| Crystal | Space group | Theory | Result |
|---|---|---|---|
| Mg2PuSb2 | P-3m1 | r2SCAN+rVV10 | volume of the unit cell (5 atoms) 139.8 Å³ |
| GaIn2P3 | P3m1 | PET-OMat-S (machine-learned potential) | volume of the unit cell (Z = 1) 147.5 Å³ |
| iridium(III) sulfide | Pbcn | DFT-PBEsol | volume of the unit cell (20 atoms) 309.0 Å³ |
| Ru5V4Zr | P4/mmm | r2SCAN+D3(BJ) | volume of the unit cell 140.1 Å³; number of formula units Z 1 |
| TlPS3 | Immm | DFT-PBEsol | volume of the unit cell 472.7 Å³; number of atoms in the cell 20 |
| lithium metatitanate | C2/c | DFT-PBEsol | volume of the unit cell (24 atoms) 204.8 Å³ |
| Zn2AsI | I-42d | HSE06+D3 | volume of the unit cell (16 atoms) 421.4 Å³ |
| TiNiY2O6 | R3 | r2SCAN+U | volume of the unit cell (hexagonal axes, 30 atoms) 349.2 Å³ |
| Cu4Mg4ScCa | P-1 | MACE-MPA-0 (machine-learned potential) | volume of the unit cell (10 atoms) 202.5 Å³ |
| Cu2TiO3 | C2/m | DFT-HSE06 | volume of the unit cell 279.1 Å³; number of formula units Z 4; volume per atom 11.63 Å³ |
| Y4BiTe3 | I4/mmm | r2SCAN+rVV10 | volume of the unit cell (16 atoms) 471.4 Å³ |
| ZnCdMg2S4 | R-3m | DFT-PBEsol | volume of the unit cell (hexagonal axes) 422.8 Å³; number of formula units Z 3; volume per atom 17.61 Å³ |
| TiNbZn2 | P4/mmm | AM05 | volume of the unit cell (Z = 1) 60.71 Å³ |
| AlPtMnTi | F-43m | r2SCAN+rVV10 | volume of the unit cell 215.9 Å³; number of atoms in the cell 16; volume per atom 13.49 Å³ |
| Ag8Sc2Ca3SrGe6 | Fmm2 | DFT-r2SCAN | volume of the unit cell 1714 Å³; number of formula units Z 4; volume per atom 21.43 Å³ |
| ZnCaTe2 | P-31m | AM05 | volume of the unit cell (Z = 3) 334.5 Å³; volume per atom 27.87 Å³ |